Simulation summary

Task: estimate the PET-MAD-S 1.6 (machine-learned potential) result for Sc4N3 (Pm-3m, #221).
Answer: unit cell volume 90.49 Å³ and number of atoms in the cell 7